Compound	Symmetry	Theory	Result
cubic ScPb<sub>2</sub>TaO<sub>6</sub>	-	r2SCAN	cell volume 540.5 Å³; number of formula units Z 4
tetragonal Yb<sub>2</sub>InGe<sub>2</sub>	P4/mbm	r2SCAN	cell volume V (Z = 2) 226.4 Å³; volume per atom 22.64 Å³
trigonal Zr<sub>5</sub>TaSiC<sub>3</sub>	P3m1	PBEsol	volume of the unit cell 161.1 Å³; number of formula units Z 1
orthorhombic LaAsTe	Pnma	r2SCAN	unit-cell volume 346.5 Å³; number of formula units Z 4; volume per atom 28.88 Å³
monoclinic K<sub>4</sub>(H<sub>2</sub>P<sub>2</sub>O<sub>7</sub>)<sub>2</sub>·H<sub>2</sub>O	C2/c	r2SCAN	conventional cell volume 1525 Å³; number of formula units Z 4
orthorhombic YSc<sub>2</sub>Se<sub>3</sub>Cl<sub>3</sub>	Pmmn	r2SCAN+rVV10	conventional cell volume 468.0 Å³; number of atoms in the cell 18; volume per atom 26.00 Å³
FeTaCl7	P42/mmc	r2SCAN+rVV10	cell volume (18 atoms) 470.2 Å³; volume per atom 26.12 Å³
CdI2-type magnesium iodide	P-3m1	vdW-DF-cx	unit cell volume (Z = 1) 102.2 Å³
tetragonal LaOs<sub>2</sub>Si<sub>2</sub>	I4/mmm	WC	volume of the unit cell (Z = 2) 175.9 Å³; volume per atom 17.59 Å³
monoclinic Ga<sub>2</sub>V<sub>2</sub>O<sub>7</sub>	C2/m	PBEsol	unit cell volume 253.9 Å³; number of atoms in the cell 22; volume per atom 11.54 Å³
monoclinic Mg<sub>2</sub>Sn<sub>3</sub>O<sub>8</sub>	C2/m	WC	cell volume (26 atoms) 334.2 Å³; volume per atom 12.85 Å³
tetragonal Cs<sub>2</sub>WCl<sub>4</sub>I<sub>2</sub>	I4/mmm	LDA	volume of the unit cell (18 atoms) 540.6 Å³
wurtzite ZnS	P63mc	PBEsol+U	unit cell volume (Z = 2) 73.58 Å³
NaLiSc2Se4	P4/mmm	PBE	conventional cell volume (8 atoms) 170.0 Å³; volume per atom 21.25 Å³
tetragonal barium aluminum tantalate	P4/mmm	revPBE	unit cell volume (10 atoms) 132.9 Å³
hexagonal lanthanum monoiodide	P6<sub>3</sub>/mmc	PET-OMat-S (machine-learned potential)	volume of the unit cell (4 atoms) 133.0 Å³
orthorhombic ZnC<sub>2</sub>N<sub>4</sub>H<sub>2</sub>	Pnnm	r2SCAN+rVV10	unit-cell volume 185.2 Å³; number of formula units Z 2; volume per atom 10.29 Å³
Sn2SSe	R-3m	PBEsol	unit cell volume (hexagonal axes) 299.8 Å³; number of formula units Z 3; volume per atom 24.98 Å³
trigonal Sc<sub>2</sub>ZrN<sub>3</sub>	P-3m1	PET-MAD-S 1.6 (machine-learned potential)	unit-cell volume (6 atoms) 69.37 Å³
tetragonal Sr<sub>3</sub>LaFe<sub>4</sub>C<sub>4</sub>	I4mm	HSE06	cell volume (Z = 2) 427.3 Å³
hexagonal UPtAl	P-62m	r2SCAN	volume of the conventional unit cell 179.1 Å³; number of atoms in the cell 9; volume per atom 19.90 Å³
YAuF₆	#123	r2SCAN	unit cell volume 277.9 Å³; number of formula units Z 2; volume per atom 17.37 Å³
monoclinic HfSn<sub>3</sub>S<sub>8</sub>	C2/m	MACE-MPA-0+D3(BJ) (machine-learned potential)	cell volume V (Z = 2) 529.4 Å³
hexagonal W<sub>3</sub>MoSe<sub>8</sub>	P-6m2	GFN1-xTB (tight binding)	unit cell volume 228.5 Å³; number of formula units Z 1